formula	symmetry	theory	volume [Å³ per atom]
Sn3V4O16	C2/m	r²SCAN	13.4